r2SCAN predicts that ZrWN2 (P4/mmm) has a theoretical density of 11.41 g/cm³, a crystal binding energy relative to isolated atoms of 6.65 eV per atom and a density of states at the Fermi energy of 0.50 per eV per atom.

PBEsol gives RbNbTe3 (Cmc2_1) a theoretical density of 5.687 g/cm³, an average distance from each atom to its closest neighbor of 2.867 angstrom, a lattice parameter a of 7.877 angstrom, a cell length b of 13.17 angstrom, a c of 6.319 angstrom and a mean distance between the Te site and its first-shell neighbors of 2.763 angstrom.